Computed values

We ran r²SCAN on CuAg₆Se₄ [#121] and found that its calculated band gap is 0.00 eV. We ran r²SCAN on Pt₈La₂As [#38] and found that its field gradient Vzz (La) is 6.00 ×10²¹ V/m², its field gradient's asymmetry (La) is 0.85, its quadrupole coupling size (La) is 29.9 MHz, its highest NQR line (La) is 5.91 MHz, its field gradient Vzz (As) is 5.97 ×10²¹ V/m² and its field gradient's asymmetry (As) is 0.07.